DFT results

r2SCAN gives glauberite (sodium calcium sulfate) a C11 of 80.1 GPa, a C12 of 40.7 GPa, a C13 of 21.8 GPa, a C22 of 95.7 GPa, a C23 of 42.0 GPa and a C33 of 75.6 GPa. r2SCAN+U gives CdVO<sub>3</sub> (space group Pnma, No. 62) a mean Cd on-site force constant of 131 N/m, a mean V on-site force constant of 552 N/m and a mean O on-site force constant of 214 N/m. r2SCAN predicts that LuNiB<sub>4</sub> (space group Pbam, No. 55) has a lightness (L*) of 69, a redness (a*) of 4, a yellowness (b*) of 1 and a CIELAB chroma C* of 4. PBEsol predicts that LiCo<sub>2</sub>P<sub>2</sub> (space group I4/mmm, No. 139) (at the lattice parameters of MgCo<sub>2</sub>P<sub>2</sub>) has a D(E) averaged from about 0.2 eV below to about 0.2 eV above E<sub>F</sub> of 0.596 states/eV per atom. r2SCAN+U predicts that Ba<sub>3</sub>FeNb<sub>2</sub>O<sub>9</sub> (space group C2/m, No. 12) has a m* of holes at 4° from the a-axis of 3.3 m₀, a hole effective mass along b of 10 m₀ and an effective hole mass along a direction tilted 4° from the normal to the a–b plane of 49 m₀. r2SCAN gives Sm<sub>6</sub>OsO<sub>12</sub> (space group R-3, No. 148) a ρ of 7.72 g/cm3 and an E<sub>hull</sub> (compound itself excluded from the hull) of -3 meV/atom. HSE06 predicts that Sc<sub>2</sub>SiS (space group I4<sub>1</sub>/amd, No. 141) has a theoretical band gap of 0.00 eV. r2SCAN gives tetragonal terbium pyrogermanate (remark: 4f levels left out) an energy above the hull (EAH) of 0.0 meV/atom and a ρ of 6.57 g/cm3. r2SCAN predicts that CaAuIn<sub>5</sub> (space group P4/mmm, No. 123) has a small-sphere absorption in water over the 400–700 nm range of 13 μm²/μm³ and a small-sphere absorption in water over the 700–1350 nm range of 3.1 μm²/μm³. r2SCAN+rVV10 gives Sn<sub>3</sub>Cd<sub>3</sub>Se<sub>2</sub>Te<sub>4</sub> (space group Cm, No. 8) a ⟨d⟩ from the Cd site to its 6 NNs of 2.994 Å. r2SCAN predicts that Ag5InF8 (space group C2/m) has a conduction-band effective mass along b of 0.44 m₀, an electron effective mass at 10° from c* of 0.48 m₀ and an electron effective mass at 10° from the a axis of 0.57 m₀. r2SCAN gives AgF<sub>2</sub>H (space group R-3m, No. 166) (remark: doubtful) a harmonic mean of the directional hole effective masses of 6.098 m₀. HSE06 + SOC gives ordered Cd<sub>0.5</sub>Zn<sub>0.5</sub>Se<sub>0.5</sub>S<sub>0.5</sub> (space group R3m, No. 160) a ratio of a-axis electrical conductivity to relaxation time at 900 K without doping of 0.00042 ×10¹⁸ per Ω m s and a σ<sub>c</sub>/τ (undoped, 900 K) of 0.00033 ×10¹⁸ per Ω m s. r2SCAN gives Y<sub>2</sub>CSe (space group R3m, No. 160) a NN Y–C separation of 2.53 Å and a NN Y–Se separation of 2.94 Å. Boltzmann equation in PET-MAD, on a structure that the potential relaxed and DFT didn't gives Cu<sub>3</sub>AgP<sub>8</sub> (space group P2<sub>1</sub>, No. 4) (temperature: 300) an average κ<sub>L</sub> at room temperature (MLIP, BTE) of 0.79 W/m-K, a phonon thermal conductivity in the direction of highest conductivity at room temperature from Boltzmann transport calculations with an ML potential of 1.00 W/m-K, a LTC in the most thermally resistive direction at room temperature from the phonon Boltzmann equation with MLIP force constants of 0.46 W/m-K, a κ<sub>L</sub>,max/κ<sub>L</sub>,min at room temperature (MLIP, BTE) of 2.15, an average lattice thermal conductivity without isotope scattering at room temperature from the Boltzmann transport equation with a machine-learned interatomic potential of 0.79 W/m-K and a mean relative phonon linewidth at room temperature (BTE, machine-learning potential) of 3.90 %. HSE06 predicts that NaCeMnWO6 (space group R3m) has a maximum absolute local magnetic moment on Mn (atomic-sphere integration) of 4.08 μ_B and a maximum absolute local magnetic moment on Ce (atomic-sphere integration) of 0.95 μ_B. the RPA on formation and cohesion (on r2SCAN's orbitals) predicts that YPdPt6Al4 (space group I-4m2) has a RPA atomization energy per atom of 5.57 eV/atom and a ΔE<sub>f</sub>^RPA of -1.05 eV/atom. r2SCAN+rVV10 predicts that AlSbO<sub>3</sub> (space group P2<sub>1</sub>2<sub>1</sub>2<sub>1</sub>, No. 19) has a C11 of 93.0 GPa, a C12 of 28.6 GPa, a C13 of 28.8 GPa, a C22 of 100 GPa, a C23 of 15.8 GPa and a C33 of 32.4 GPa. HSE06 predicts that CeOF (space group R-3m) has a maximum absolute local magnetic moment on Ce (atomic-sphere integration) of 0.94 μ_B. r2SCAN predicts that ZrTa<sub>2</sub>AlC<sub>2</sub> (space group P6<sub>3</sub>/mmc, No. 194) has a Zr 4d electron count per atom (filled states) of 2.9, a Ta 5d electron count per atom (filled states) of 3.9, a centroid of the occupied Ta 5d PDOS (E<sub>F</sub> = 0) of -3.30 eV, an Al 3p electron count per atom (filled states) of 2.2, a centroid of the occupied Al 3p PDOS (E<sub>F</sub> = 0) of -3.20 eV and a C 2p electron count per atom (filled states) of 3.3. r2SCAN+rVV10 gives barium tritelluride (space group P-42<sub>1</sub>m, No. 113) a ρ of 6.16 g/cm3, an E<sub>hull</sub> (compound itself excluded from the hull) of -10 meV/atom and an atomisation energy per atom of 3.52 eV/atom. r2SCAN predicts that FePt<sub>3</sub>Cu<sub>2</sub> (space group Cmmm, No. 65) has an average net Bader charge per Fe atom of 0.95 e, an average net Bader charge per Pt atom of -0.56 e and an average net Bader charge per Cu atom of 0.36 e. SevenNet-l3i5 (machine-learned potential) gives vanadium disilicide (space group Fddd, No. 70) (biaxially strained by -1.5% in the (100) plane) a lowest Γ-point phonon frequency excluding acoustic modes (imaginary reported as negative) of 153.4 cm-1. r2SCAN+U gives BiCoTeO<sub>6</sub> (space group P-31c, No. 163) a m<sub>h</sub> (∥ ab) of 2.1 m₀ and an effective hole mass along the crystallographic c axis of 0.97 m₀.